Simulation summary

| Compound | Space group | Case | Method | Perpendicular strain ε⊥ along the (10-10) normal [%] |
|---|---|---|---|---|
| InAlN2 | No. 160 | (10-10) biaxial strain, ε = -0.8% | r2SCAN meta-GGA | 0.616 |